Computed values

| compound | space group | case | method | atomic volume [Å³ per atom] |
|---|---|---|---|---|
| Sr₃CaY₂O₆ | Cm, monoclinic | - | HISS | 15 |
| AuCoSe₂ | P6₃/mmc, hexagonal | - | PET-MAD-S 1.6 (machine-learned potential) | 19 |
| BaYCu₂Ga₂ | P3̄m1, trigonal | -1.2% uniaxial strain along [1-100] | DFT (r2SCAN) | 23 |
| Ni2Cu7 | P-31m | - | EAM (force field) | 12 |
| Co₂FeSi | P4/mmm, tetragonal | - | DFT (r2SCAN) | 11 |
| La₃Cu₂ | I4/mmm, tetragonal | - | MS1 | 26 |
| Cu₃Al₂ | R3̄m, rhombohedral | - | DFT (r2SCAN) | 13 |
| V₃Mo₅ | P4/mmm, tetragonal | - | DFT (PBEsol) | 14 |
| C₁₁H₁₄N₂O₄S | P2₁, monoclinic | - | r²SCAN+rVV10 | 9 |
| Tl₃Bi₃PuS₈ | R3̄m, rhombohedral | - | r²SCAN+rVV10 | 28 |
| Y₄GeSe₃ | Cmmm, orthorhombic | - | DFT (r2SCAN) | 24 |
| Y₂CuAl₂ | C2/m, monoclinic | - | DFT (r2SCAN) | 22 |